DFT results

According to DFT-r2SCAN, amorphous Ni₀.₆₆W₀.₃₄ (remark: a learned potential made the glass; some cells are partly ordered) has a lattice vibrational entropy at 300 K of 3.93 k_B per atom and an energy of zero-point motion of 33.4 meV per atom.
At the PBEsol+DMFT level, Ba3CoC4 (C2/m) shows a Sommerfeld coefficient γ of 25.632 mJ/(mol K²).
According to r²SCAN+U, lambda-manganese(IV) oxide (MnO2) has an isochoric heat capacity C_V at T = 50 K of 3.3 J/(mol K), an isochoric heat capacity C_V at T = 100 K of 12.0 J/(mol K), an isochoric heat capacity C_V at T = 200 K of 35.1 J/(mol K), an isochoric heat capacity C_V at T = 298 K of 51.0 J/(mol K), an isochoric heat capacity C_V at T = 600 K of 67.5 J/(mol K) and an isochoric heat capacity C_V at T = 1000 K of 72.0 J/(mol K). When MnO2 (rutile, P42/mnm) is measured, the heat capacity is 54.02 J/(mol K) (298 K).
According to DFT-r2SCAN, Bi-substituted Pd₅In₃ (5 of 12 In sites) (remark: it fails the test of stability) has a relative volume change upon formation from the pure elements of -14.00 %, a formation enthalpy of -0.4248 eV/atom and a signed distance to the convex hull of competing phases (negative if stable) of 0.0588 eV/atom.
According to PBEsol+DMFT, MoGe (P2₁3) has a Sommerfeld coefficient γ of 3.934 mJ/(mol K²).
According to DFT-r2SCAN, AlPd₄Sr₄ (P4₂/n) has an E_above_hull of 74 meV per atom, an energy of cohesion of 3.60 eV atom⁻¹, a DOS at the Fermi level of 0.51 per eV per atom, a γ_bare of 10.80 mJ/(mol K²) and a volumetric mass density of 5.47 g/cm³.
At the DFT-r2SCAN level, Ga₂Pd₂YBa (P-3m1) shows an E_above_hull of 35 meV per atom, an energy of cohesion of 4.13 eV atom⁻¹, a DOS at the Fermi level of 0.71 per eV per atom, a γ_bare of 10.02 mJ/(mol K²) and a volumetric mass density of 6.81 g/cm³.
According to DFT-r2SCAN, FeTa₃Zr₂ (P6₃/mmc) has an E_above_hull of 23 meV per atom, an energy of cohesion of 6.68 eV atom⁻¹, a DOS at the Fermi level of 0.73 per eV per atom, a γ_bare of 10.32 mJ/(mol K²), a volumetric mass density of 11.53 g/cm³ and a formation energy with SOC of -0.037 eV atom⁻¹.
According to PBEsol+DMFT, Sc4HfRu (P4/mmm) has a Sommerfeld coefficient γ of 17.334 mJ/(mol K²).
According to PBEsol+DMFT, AlCu₄Co₂ (C2/m) (-1% biaxial strain in the (001) plane) has a Sommerfeld coefficient γ of 17.269 mJ/(mol K²).
According to PBEsol+DMFT, PtRh₂Mg₆ (P-3m1) (-2% biaxial strain in the (0001) plane) has a Sommerfeld coefficient γ of 5.841 mJ/(mol K²).
According to DFT-r2SCAN, Ba3ZrF10 (Cmcm) has a vib. entropy (50 K) of 43 J/(mol K), a vib. entropy (100 K) of 127 J/(mol K), a vib. entropy (200 K) of 283 J/(mol K), a vib. entropy (298 K) of 400 J/(mol K), a vib. entropy (600 K) of 629 J/(mol K) and a vib. entropy (1000 K) of 804 J/(mol K).
At the DFT-r2SCAN level, Au₄CdK₂S₄ (Ibam) shows a vib. entropy (50 K) of 111 J/(mol K), a vib. entropy (100 K) of 221 J/(mol K), a vib. entropy (200 K) of 372 J/(mol K), a vib. entropy (298 K) of 472 J/(mol K), a vib. entropy (600 K) of 657 J/(mol K) and a vib. entropy (1000 K) of 795 J/(mol K).
At the DFT-r2SCAN level, La4Co2In5 (P2/m) shows an E_above_hull of 167 meV per atom, an energy of cohesion of 3.76 eV atom⁻¹, a DOS at the Fermi level of 0.65 per eV per atom, a γ_bare of 16.8 mJ/(mol K²) and a volumetric mass density of 7.02 g/cm³.
At the PBEsol+DMFT level, the (001) surface of Pt2Ni (I4/mmm) (16.5 Å film) shows a Sommerfeld coefficient γ of 20.475 mJ/(mol K²).
According to DFT-r2SCAN, Y5Al (Cmmm) has an E_above_hull of 92 meV per atom, an energy of cohesion of 4.11 eV atom⁻¹, a DOS at the Fermi level of 1.06 per eV per atom, a γ_bare of 14.94 mJ/(mol K²) and a volumetric mass density of 4.42 g/cm³.